Calculated properties

Task: estimate the r2SCAN meta-GGA result for CuC2N8·H2O [C2/c].
Answer: electron mass (at 2° from c) 9.8 m_e and electron mass (along b) 29 m_e

Task: estimate the r2SCAN+rVV10 result for MnSbS2Br [C2/m].
Answer: electron mass (along b) 0.22 m_e, electron mass (at 25° from the normal to the ab plane) 0.93 m_e and electron mass (at 11° from [10−1]) 5.8 m_e

Q: What does r2SCAN meta-GGA give for Rb2NaGaO3 [C2/m]?
A: The electron mass (at 9° from c) is 0.41 m_e and the electron mass (across that direction) is 0.38 m_e.

Q: What does r2SCAN+U+rVV10 give for K2MnBr6 [P2_1/c]?
A: The electron mass (at 7° from the normal to the bc plane) is 0.62 m_e, the electron mass (along b) is 0.63 m_e and the electron mass (at 7° from c) is 0.67 m_e.

Q: What does r2SCAN meta-GGA give for lithium hexafluorosilicate [P321]?
A: The electron mass (in the ab plane) is 0.66 m_e and the electron mass (along c) is 0.68 m_e.

Q: What does r2SCAN+rVV10 give for RbCdGeP2 [P-1]?
A: The electron mass (at 3° from [01−1]) is 0.37 m_e, the electron mass (at 25° from [1−1−1]) is 1.0 m_e and the electron mass (at 6° from [111]) is 1.5 m_e.

Task: estimate the r2SCAN+rVV10 result for CsYCdS3 [Cmcm].
Answer: electron mass (along a) 0.34 m_e, electron mass (along b) 1.6 m_e and electron mass (along c) 1.8 m_e

Task: estimate the r2SCAN meta-GGA result for lithium peroxide [P4_2/mnm].
Answer: electron mass (in the ab plane) 1.0 m_e and electron mass (along c) 2.1 m_e

Task: estimate the r2SCAN+rVV10 result for Cs2Er2PaS6 [C2/m].
Answer: electron mass (at 3° from the normal to the bc plane) 1.1 m_e and electron mass (across that direction) 1.2 m_e

Task: estimate the r2SCAN meta-GGA result for Cu3In2(PO4)4 [P21/c].
Answer: electron mass (along a) 5.2 m_e and electron mass (along b) 41 m_e

Q: What does r2SCAN meta-GGA give for potassium magnesium phosphate [P2_1/c]?
A: The electron mass (at 19° from the normal to the ab plane) is 0.51 m_e and the electron mass (across that direction) is 0.54 m_e.

Q: What does r2SCAN meta-GGA give for LiTlZnS2 [I-4m2]?
A: The electron mass (in the ab plane) is 0.24 m_e and the electron mass (along c) is 0.82 m_e.

Q: What does r2SCAN meta-GGA give for Rb2Zn3S4 [Ibam]?
A: The electron mass (along a) is 0.27 m_e, the electron mass (along b) is 0.28 m_e and the electron mass (along c) is 0.29 m_e.

Task: estimate the r2SCAN meta-GGA result for YMnInS3 [Cmcm].
Answer: electron mass (along c) 2.2 m_e, electron mass (along a) 3.4 m_e and electron mass (along b) 8.8 m_e

Q: What does r2SCAN meta-GGA give for K2FeC4O4 [Fddd]?
A: The electron mass (along a) is 4.0 m_e, the electron mass (along c) is 5.1 m_e and the electron mass (along b) is 15 m_e.

Q: What does r2SCAN meta-GGA give for Al2(AsO4)(OH)3 [C2/m]?
A: The electron mass (at 5° from a) is 0.51 m_e, the electron mass (along b) is 0.54 m_e and the electron mass (at 5° from the normal to the ab plane) is 0.55 m_e.